Simulation summary

At the GGA-PBEsol level, AsGa<sub>6</sub>N<sub>2</sub>P<sub>3</sub> in Cm, no. 8 shows a conventional cell volume of 411.7 Å³ and a number of atoms in the cell of 24.

According to GGA-PBEsol, AsAu<sub>3</sub>Se<sub>4</sub> in P-43m, no. 215 has a unit cell volume (8 atoms) of 202.9 Å³.

At the r²SCAN level, FeNiP in P-62m, no. 189 shows a unit-cell volume of 101.2 Å³, a number of formula units Z of 3 and a volume per atom of 11.25 Å³.

At the r2SCAN+U level, Ba<sub>2</sub>MnO<sub>6</sub>Re in Fm-3m, no. 225 shows a cell volume V (Z = 4) of 548.0 Å³.

According to HSE06, CaHfO<sub>8</sub>P<sub>2</sub> in Pnma, no. 62 has a conventional cell volume (Z = 4) of 616.3 Å³.

At the MACE-MPA-0 (machine-learned potential) level, ordered Hf<sub>0.25</sub>Ti<sub>0.25</sub>Zr<sub>0.5</sub>O<sub>2</sub> in P-42m, no. 111 shows a conventional cell volume (12 atoms) of 134.3 Å³.

At the r²SCAN level, Mg<sub>32</sub>S<sub>6</sub>Se<sub>25</sub>Te in P-6m2, no. 187 shows a volume of the conventional unit cell (Z = 1) of 1292 Å³.

According to r2SCAN+rVV10, Br<sub>5</sub>NdY in P2<sub>1</sub>/m, no. 11 has a cell volume (14 atoms) of 414.8 Å³.